Calculated properties

Formula & Symmetry & Method & E_form [eV atom⁻¹] \\
\hline
WTa2Si6 & C222 & DFT (PBEsol) & -0.51 \\
Mg2BeO3 & Imm2 & RPA@r2SCAN & -2.87 \\